Simulation summary

formula; space group; method; remark; result
orthorhombic Al6NP5; C222; DFT-PBE; -; "cell volume 448.3 Å³; number of atoms in the cell 24"
rhombohedral Ca2TlIO6; R3; AM05; -; "unit cell volume (hexagonal axes) 473.3 Å³; number of formula units Z 3; volume per atom 15.78 Å³"
orthorhombic KNOF2; Pnma; DFT-r2SCAN; -; "cell volume V 313.8 Å³; number of atoms in the cell 20"
In2Au3P5; R3m; DFT-r2SCAN; -; "cell volume V (hexagonal axes) 685.3 Å³; number of atoms in the cell 30"
monoclinic MoNbRe2; C2/m; DFT-PBEsol; -; "volume of the conventional unit cell 123.1 Å³; number of atoms in the cell 8; volume per atom 15.39 Å³"
rhombohedral VGaO2; R-3m; DFT-r2SCAN; doubtful: the cells may be in different spin or electronic states, so their differences needn't come from the stated change; "unit cell volume (hexagonal axes) 130.5 Å³; number of atoms in the cell 12"
trigonal GeSbTe; P-3m1; r²SCAN+rVV10; -; cell volume V (Z = 4) 345.6 Å³
tetragonal BaMgAl; I4/mmm; DFT-HSE06; -; "volume of the conventional unit cell 385.4 Å³; number of atoms in the cell 12; volume per atom 32.12 Å³"